Computed values

r2SCAN+rVV10 with HSE06 band edges predicts that ZnAl2Se4(100) grown on Sb2S3(100) has a valence band step from the substrate to the film of -0.67 eV and a conduction band step from the substrate to the film of 0.78 eV.
rVV10 predicts that tetragonal Nb5Se2 (space group I4/mmm) has an a-axis lattice constant of 3.396 angstrom, a length of lattice vector c of 23.83 angstrom, a mass per unit volume of 7.522 g/cc and a mean nearest-neighbor separation of 2.785 angstrom.
r2SCAN+rVV10 gives Na(110)/TiO(201), coincidence cell 3 an ideal work of separation of 1.02 J/m2, a shortest film–substrate distance of 2.33 angstrom and a contact potential difference of 0.109 eV.
r2SCAN+U predicts that monoclinic BaMnAs2O8 (space group C2/m) (T = 600 K) has a median vg (heat carriers, highest-κ direction) of 2.2 km s⁻¹ and a median lifetime of heat-carrying phonons along the direction of highest thermal conductivity of 0.45 ps.
r2SCAN+rVV10 gives amorphous HfAlLaOx (Hf:Al:La = 51:34:15) (remark: a learned potential made the glass) a dens. of 7.25 g/cc.
TASK predicts that trigonal Bi2BaS6 (space group P-31m) has a hole effective mass mh* harmonically averaged over directions of 2.114 mₑ.
HSE predicts that RbO3 (space group P21) (remark: doubtful: it relaxed to a cell whose proportions differ from the given one's by over 8%; without LO-TO splitting) has a highest phonon wavenumber at q = 0 (without LO–TO splitting) of 1138 1/cm.
r2SCAN+rVV10 predicts that monoclinic BiGa2Sr (space group P21/m) has an average interband ε₂ between 800 and 2500 nm of 33.